Calculations on BaMg<sub>4</sub>In (space group Cmcm, orthorhombic) with r2SCAN yield a volume-normalised absorption cross-section of a small spherical particle in water over 400–700 nm of 16 μm²/μm³ and a volume-normalised absorption cross-section of a small spherical particle in water over 700–1350 nm of 5.6 μm²/μm³.
Calculations on Au<sub>2</sub>Zn<sub>4</sub>Ga (space group C2/m, monoclinic) with r2SCAN yield a volume-normalised absorption cross-section of a small spherical particle in water over 400–700 nm of 9.8 μm²/μm³ and a volume-normalised absorption cross-section of a small spherical particle in water over 700–1350 nm of 3.1 μm²/μm³.
Calculations on VMo7 (space group R-3m) with r2SCAN yield a volume-normalised absorption cross-section of a small spherical particle in water over 400–700 nm of 9.4 μm²/μm³ and a volume-normalised absorption cross-section of a small spherical particle in water over 700–1350 nm of 3.9 μm²/μm³.
Calculations on Y<sub>4</sub>ZnAl<sub>12</sub> (space group Im-3m, cubic) with r2SCAN yield a volume-normalised absorption cross-section of a small spherical particle in water over 400–700 nm of 10 μm²/μm³ and a volume-normalised absorption cross-section of a small spherical particle in water over 700–1350 nm of 3.8 μm²/μm³.
Calculations on Ba<sub>3</sub>Ni<sub>4</sub>Ge<sub>4</sub> (space group Immm, orthorhombic) with r2SCAN yield a volume-normalised absorption cross-section of a small spherical particle in water over 400–700 nm of 27 μm²/μm³ and a volume-normalised absorption cross-section of a small spherical particle in water over 700–1350 nm of 6.3 μm²/μm³.
Calculations on NaPd<sub>4</sub>P<sub>2</sub> (space group Cmmm, orthorhombic) with r2SCAN yield a volume-normalised absorption cross-section of a small spherical particle in water over 400–700 nm of 21 μm²/μm³ and a volume-normalised absorption cross-section of a small spherical particle in water over 700–1350 nm of 5.2 μm²/μm³.
With r2SCAN, we obtain for RuCuZnGa (space group F-43m) a volume-normalised absorption cross-section of a small spherical particle in water over 400–700 nm of 23 μm²/μm³ and a volume-normalised absorption cross-section of a small spherical particle in water over 700–1350 nm of 6.2 μm²/μm³.
Calculations on ordered Mg<sub>0.5</sub>Zn<sub>1.5</sub>IrGe (space group P3m1, trigonal) with r2SCAN yield a volume-normalised absorption cross-section of a small spherical particle in water over 400–700 nm of 13 μm²/μm³ and a volume-normalised absorption cross-section of a small spherical particle in water over 700–1350 nm of 5.5 μm²/μm³.
Calculations on GdTaSi (space group P4/nmm) with r2SCAN yield a volume-normalised absorption cross-section of a small spherical particle in water over 400–700 nm of 12 μm²/μm³ and a volume-normalised absorption cross-section of a small spherical particle in water over 700–1350 nm of 5.4 μm²/μm³.
With r2SCAN, we obtain for Mg<sub>2</sub>Cu<sub>3</sub>Au<sub>4</sub> (space group C2/m, monoclinic) a volume-normalised absorption cross-section of a small spherical particle in water over 400–700 nm of 25 μm²/μm³ and a volume-normalised absorption cross-section of a small spherical particle in water over 700–1350 nm of 1.5 μm²/μm³.
Calculations on Sr<sub>2</sub>CaPd<sub>3</sub>Bi<sub>4</sub> (space group P-4m2, tetragonal) with r²SCAN+rVV10 yield a volume-normalised absorption cross-section of a small spherical particle in water over 400–700 nm of 18 μm²/μm³ and a volume-normalised absorption cross-section of a small spherical particle in water over 700–1350 nm of 11 μm²/μm³.
With r2SCAN, we obtain for PtGeTe (space group Pmn21) a volume-normalised absorption cross-section of a small spherical particle in water over 400–700 nm of 8.1 μm²/μm³ and a volume-normalised absorption cross-section of a small spherical particle in water over 700–1350 nm of 1.8 μm²/μm³.
Calculations on ordered LaCuSn<sub>0.5</sub>Si<sub>0.5</sub> (space group P-6m2, hexagonal) with r2SCAN yield a volume-normalised absorption cross-section of a small spherical particle in water over 400–700 nm of 16 μm²/μm³ and a volume-normalised absorption cross-section of a small spherical particle in water over 700–1350 nm of 6.0 μm²/μm³.
Calculations on CuTe<sub>2</sub> (space group P-3m1, trigonal) with r²SCAN+rVV10 yield a volume-normalised absorption cross-section of a small spherical particle in water over 400–700 nm of 17 μm²/μm³ and a volume-normalised absorption cross-section of a small spherical particle in water over 700–1350 nm of 1.7 μm²/μm³.
With r2SCAN, we obtain for Hf2ZnAl (space group Amm2) a volume-normalised absorption cross-section of a small spherical particle in water over 400–700 nm of 18 μm²/μm³ and a volume-normalised absorption cross-section of a small spherical particle in water over 700–1350 nm of 6.9 μm²/μm³.
Calculations on Ca<sub>2</sub>Pd (space group I4/mcm, tetragonal) with r2SCAN yield a volume-normalised absorption cross-section of a small spherical particle in water over 400–700 nm of 49 μm²/μm³ and a volume-normalised absorption cross-section of a small spherical particle in water over 700–1350 nm of 4.6 μm²/μm³.